DFT results

Q: What does DFT (r2SCAN) give for Ga<sub>3</sub>CuHf<sub>2</sub> [Cm]?
A: The formation energy is -0.5 eV atom⁻¹.

Q: What does vdW-DF2 give for Rh<sub>3</sub>La<sub>2</sub>Ge [R-3m]?
A: The formation energy is -0.8 eV atom⁻¹.

Task: estimate the hybrid DFT (HSE06) result for Pb5MgSe3S3 [P4/mmm].
Answer: formation energy -0.7 eV atom⁻¹

Task: estimate the hybrid DFT (HSE06) result for Ti<sub>3</sub>HfO<sub>8</sub> [Ia-3].
Answer: formation energy -3.1 eV atom⁻¹

Task: estimate the DFT (r2SCAN) result for Al6NP4As [P3m1].
Answer: formation energy -0.7 eV atom⁻¹

Q: What does DFT (r2SCAN) give for Fe<sub>14</sub>MnV<sub>5</sub>Ti<sub>4</sub>Si<sub>8</sub> [F-43m]?
A: The formation energy is -0.4 eV atom⁻¹.

Task: estimate the DFT (r2SCAN) result for Tl2SrO4 [Pnma].
Answer: formation energy -1.5 eV atom⁻¹

Task: estimate the DFT-PBEsol result for Fe<sub>9</sub>WVTi [R3m].
Answer: formation energy -0.1 eV atom⁻¹

Task: estimate the DFT (r2SCAN) result for Cu<sub>3</sub>Rh [C2/m].
Answer: formation energy 0.0 eV atom⁻¹

Q: What does DFT (r2SCAN) give for PdNi<sub>2</sub>Nb<sub>2</sub> [P4/mbm]?
A: The formation energy is -0.2 eV atom⁻¹.

Q: What does MACE-MPA-0 (machine-learned potential) give for Ni<sub>4</sub>PdMn [F-43m]?
A: The formation energy is 0.0 eV atom⁻¹.

Q: What does hybrid DFT (HSE06) give for Pb4SSeTe2 [Imm2, No. 44]?
A: The formation energy is -0.5 eV atom⁻¹.